formula & symmetry & case & method & remark & result \\
\hline
CsGaSn2F8 & P-1 & - & r2SCAN & - & avg. Bader charge (Cs) 0.93 e; avg. Bader charge (Ga) 2.21 e; avg. Bader charge (Sn) 1.58 e; avg. Bader charge (F) -0.79 e \\
cubic ScIrPdAl & F-43m, cubic & - & r2SCAN & - & plasma frequency ω$_{p}$ 5.88 eV; √⟨v_F²⟩ 6.73 ×10⁵ m/s; ρλ 9.69 ×10⁻¹⁶ Ω m² \\
rhombohedral Mg$_{4}$AgZn$_{2}$ & R-3m, rhombohedral & - & r2SCAN & - & interband contribution to ε$_{2}$ at 0.5 eV 95; interband contribution to ε$_{2}$ at 0.75 eV 47; interband contribution to ε$_{2}$ at 1 eV 19; interband contribution to ε$_{2}$ at 1.25 eV 13; interband contribution to ε$_{2}$ at 1.5 eV 21; interband contribution to ε$_{2}$ at 2 eV 27 \\
ScHfCo2 & Fm-3m & - & r2SCAN & - & absolute value of the spin moment μ$_{S}$ at the Sc site (SOC included) 0.27 μ_B; absolute value of the spin moment μ$_{S}$ at the Hf site (SOC included) 0.27 μ_B; absolute value of the spin moment μ$_{S}$ at the Co site (SOC included) 1.23 μ_B; net spin magnetic moment including spin–orbit interaction 1.15 μB per formula unit \\
Ga2AlN3 & P3m1 & at 20 GPa & r2SCAN & - & lowest zone-center optical phonon frequency (negative if imaginary) 121.1 cm-1; Tr(κ$_{L}$)/3 at 300 K 202.0 W/m-K; 300 K lattice thermal conductivity (LTC) transverse to the c axis 224.0 W/m-K; phonon thermal conductivity along the c-axis at 300 K 157.8 W/m-K; average lattice thermal conductivity of the isotopically pure crystal at 300 K 231.6 W/m-K \\
MgCd3O4 & Pmmm & interstitial Cd & r²SCAN with HSE06 band edges & further charges may be stable & trap level E$_{t}$ − E$_{v}$ (+1/+2) 1.27 eV; trap depth E$_{c}$ − E$_{t}$ (+1/+2) 0.01 eV; trap depth E$_{c}$ − E$_{t}$ (0/+1) 0.00 eV \\
Mn2AlSi & I4/mmm & - & r2SCAN & - & maximum local magnetic moment 2.98 μ_B; J$_{s}$ 0.00 T; modulus of the electron spin polarization P(E$_{F}$) 0.00 %; magnetic energy difference ΔE = E$_{other}$ − E$_{FM}$ (lowest-energy other order) -52.2 meV per magnetic atom \\
monoclinic RhP$_{2}$O$_{6}$ & C2/c, monoclinic & - & r2SCAN & - & magnetization M 0.00 μ_B/atom \\
tetragonal LaGeAl$_{3}$ & I4mm, tetragonal & - & LDA & - & atomic volume 19.8 Å^3/atom \\
Im-3m Mo(110) on Im-3 IrP3(100) & - & - & r²SCAN+rVV10 & this method failed a lab check: work of separation & interface separation energy 3.76 J/m2 \\
Cu(111) on SrO-terminated SrTiO$_{3}$(001) & - & - & r²SCAN+rVV10 & - & interfacial distance 2.69 angstrom \\
ZrVO4F & C2/m & electrons & HSE06 + SOC & - & max. power factor/τ (T = 300 K) 5.8 ×10¹⁰ W/(m K² s); max. power factor/τ (T = 600 K) 15 ×10¹⁰ W/(m K² s); max. power factor/τ (T = 900 K) 21 ×10¹⁰ W/(m K² s) \\
ZrSnO4 & I-4m2 & - & LDA & - & calculated energy gap 3.39 eV \\
trigonal Li$_{3}$LaAs$_{2}$ & P-3m1, trigonal & - & r2SCAN & - & energy above the convex hull 0.0 meV atom⁻¹; cohesive energy 3.58 eV per atom; crystal density 4.45 g/cm^3 \\
triclinic C$_{10}$H$_{4}$O$_{2}$Se$_{4}$ & P-1, triclinic & - & r²SCAN+D3(BJ) & doubtful: the cell isn't fully relaxed & atomic volume 13.9 Å^3/atom \\
monoclinic Ca$_{2}$HfZrSbP$_{3}$ & Pm, monoclinic & - & HSE06 & - & density of states within about 0.2 eV of the Fermi energy 0.105 states/eV per atom \\
C15H13ClN2O2 & P-1 & - & r²SCAN+rVV10 & - & conduction-band effective mass at 5° from [111] 2.6 mₑ; conduction-band effective mass at 10° from [1−11] 20 mₑ; effective mass of electrons at an angle of 21° to the crystallographic a axis 48 mₑ \\
trigonal RbAgNpBr$_{6}$ & P-31c, trigonal & - & r²SCAN+U & - & closest Np–Br contact distance 2.78 angstrom; closest Ag–Br contact distance 2.89 angstrom; closest Rb–Br contact distance 3.44 angstrom \\
a-PbO-Al$_{2}$O$_{3}$-Bi$_{2}$O$_{3}$-TeO$_{2}$ (30.4 mol% PbO, 9.9 mol% Al$_{2}$O$_{3}$ and 7 mol% Bi$_{2}$O$_{3}$, balance TeO$_{2}$) & - & - & r²SCAN+rVV10 & a learned potential made the glass & volumetric mass density 6.33 g/cm^3 \\
trigonal Ho$_{2}$O$_{2}$Se & P-3m1, trigonal & for T = 600 K & r2SCAN & - & phonon thermal conductivity in the a direction inside one 100 nm grain 6.2 W/m-K; intragranular κ$_{lat}$ along the b axis (grain size 100 nm) 6.2 W/m-K; c-axis κ$_{ph}$ within one 100 nm crystallite 3.6 W/m-K \\
monoclinic Zn$_{2}$Ge$_{2}$As$_{3}$P & C2, monoclinic & oxygen-on-phosphorus substitution (OP) & r²SCAN with HSE06 band edges & - & spectral width of the emission at T = 300 K (e⁻ capture, initial q = 0) 0.31 eV \\
epsilon-InSe & P-6m2 & electrons & r²SCAN + SOC & - & max. power factor/τ (T = 300 K) 1.4 ×10¹⁰ W/(m K² s); max. power factor/τ (T = 600 K) 3.7 ×10¹⁰ W/(m K² s) \\
Y5MgAu4 & P4/mmm & - & r2SCAN & - & avg. Bader charge (Y) 1.61 e; avg. Bader charge (Mg) -0.59 e; avg. Bader charge (Au) -1.87 e \\
hexagonal calcium monophosphide (CaP) & P-62m, hexagonal & (11-20) facet & r2SCAN & - & surface energy γ 0.83 J/m2 \\
rhombohedral CuCoO$_{3}$ & R-3, rhombohedral & - & r²SCAN+U shifted to the HSE06 gap & - & n$_{∞}$ 3.18; ε$_{∞}$ 10.1; real part of the complex refractive index at 589 nm 4.15; zero-frequency electronic birefringence Δn(0) 0.088; birefringence at a wavelength of 589 nm 0.210; direct absorption onset at α = 1 μm⁻¹ 2.31 eV \\
zinc metaborate & I$\bar{4}$ & temperature: 300 & Boltzmann equation in r²SCAN & - & κ$_{l}$,avg (300 K, phonon BTE, r2SCAN) 28.93 W/m-K; lowest directional κ$_{L}$ at 300 K (r2SCAN, phonon BTE) 28.48 W/m-K; κ$_{ph}$ anisotropy ratio (max/min, 300 K, r2SCAN-BTE) 1.02; mean relative phonon linewidth at 300 K (BTE, r2SCAN) 0.98 %; wave-like tunneling fraction of the lattice thermal conductivity at 300 K from the Boltzmann transport equation with r2SCAN 0.77 % \\
IrSi–Si(100) interface, with segregated Ag & - & - & r²SCAN with HSE06 band edges & this method failed its lab check & Φ$_{Bn}$ 0.61 eV; Φ$_{Bp}$ 0.51 eV \\
rhombohedral Sc$_{8}$P$_{3}$Te$_{4}$S & R-3m, rhombohedral & - & r2SCAN & - & elastic stiffness constant C$_{11}$ 155 GPa; elastic stiffness constant C$_{12}$ 39.6 GPa; elastic stiffness constant C$_{13}$ 52.6 GPa; elastic stiffness constant C$_{33}$ 148 GPa; elastic stiffness constant C$_{44}$ 64.7 GPa; elastic stiffness constant C$_{14}$ -16.2 GPa \\
orthorhombic calcium orthostannate (Ca$_{2}$SnO$_{4}$) & Pbam, orthorhombic & conduction electrons & HSE06 + SOC & - & absolute Seebeck coefficient S(T = 900 K) at doping level N = 1e+18 cm⁻³ -515 μV K⁻¹; absolute Seebeck coefficient S(T = 900 K) at doping level N = 1e+19 cm⁻³ -319 μV K⁻¹; absolute Seebeck coefficient S(T = 900 K) at doping level N = 1e+20 cm⁻³ -142 μV K⁻¹ \\
orthorhombic Y$_{7}$InS$_{5}$ & Cmcm, orthorhombic & - & r2SCAN & - & density of states at the Fermi energy 0.51 per eV per atom \\
orthorhombic perovskite cesium calcium iodide & - & - & r²SCAN+rVV10 & without LO-TO splitting & highest-frequency Γ mode without LO–TO splitting 187 cm-1 \\
Sc2ZrAs3 & Pnma & - & r2SCAN & - & ρλ figure of merit along the worst transport axis 26.1 ×10⁻¹⁶ Ω m² \\